Crystal & Symmetry & Method & Result \\
\hline
orthorhombic PTeO$_{5}$ & Pnma, orthorhombic & r²SCAN & distance to the convex hull 67 meV atom⁻¹; atomisation energy per atom 4.40 eV atom⁻¹; electronic density of states at the Fermi level N(E$_{F}$) 0.09 per eV per atom; bare Sommerfeld coefficient 1.47 mJ/(mol K²); crystal density 4.35 g/cm³; ΔH$_{f}$ (incl. SOC) -1.551 eV atom⁻¹ \\
tetragonal Rh$_{4}$MgCa$_{2}$Sb$_{3}$ & P$\bar{4}$m2, tetragonal & r²SCAN & distance to the convex hull 50 meV atom⁻¹; atomisation energy per atom 4.29 eV atom⁻¹; electronic density of states at the Fermi level N(E$_{F}$) 0.57 per eV per atom; bare Sommerfeld coefficient 13.4 mJ/(mol K²); crystal density 7.12 g/cm³; ΔH$_{f}$ (incl. SOC) -0.758 eV atom⁻¹ \\
monoclinic Al$_{3}$MgY$_{6}$ & P2$_{1}$/m, monoclinic & r²SCAN & distance to the convex hull 61 meV atom⁻¹; atomisation energy per atom 3.99 eV atom⁻¹; electronic density of states at the Fermi level N(E$_{F}$) 0.80 per eV per atom; bare Sommerfeld coefficient 18.8 mJ/(mol K²); crystal density 4.07 g/cm³ \\
tetragonal Co$_{2}$ZrHf & P4/mmm, tetragonal & r²SCAN & distance to the convex hull 3 meV atom⁻¹; atomisation energy per atom 5.74 eV atom⁻¹; electronic density of states at the Fermi level N(E$_{F}$) 0.45 per eV per atom; bare Sommerfeld coefficient 4.20 mJ/(mol K²); crystal density 9.92 g/cm³; ΔH$_{f}$ (incl. SOC) -0.367 eV atom⁻¹ \\